r2SCAN predicts that AlHf2N MAX phase has a volume of the unit cell (Z = 2) of 124.8 Å³.
GFN1-xTB (tight binding) predicts that Si3C (R3m, rhombohedral) (remark: doubtful: it relaxed to a cell whose proportions differ from the given one's by over 8%) has a volume of the unit cell (hexagonal axes) of 195.2 Å³, a number of formula units Z of 3 and a volume per atom of 16.27 Å³.
r2SCAN+rVV10 predicts that In2SmKI6 (R3, rhombohedral) has a volume of the unit cell (hexagonal axes, 30 atoms) of 1353 Å³.
r2SCAN+rVV10 gives Sc6PtCl10 (P-1, triclinic) a volume of the unit cell of 397.0 Å³, a number of formula units Z of 1 and a volume per atom of 23.35 Å³.